First-principles data

Cr2F12Zn in P-1, no. 2 | GW (G₀W₀@r2SCAN) | magnitude of the valence-band-edge exchange splitting: 1.77 eV | energy separation between the spin-up and spin-down conduction band minima: 0.73 eV | Z_VBM: 0.66 | Z factor at the conduction band edge: 0.66
MgNi2O4 in I41/amd, no. 141 | GW (G₀W₀@HSE06) | magnitude of the valence-band-edge exchange splitting: 0.87 eV | Z_VBM: 0.74 | Z factor at the conduction band edge: 0.72
CaRhF6 in R-3 | GW (G₀W₀@r2SCAN) | magnitude of the valence-band-edge exchange splitting: 0.35 eV | Z_VBM: 0.72 | Z factor at the conduction band edge: 0.74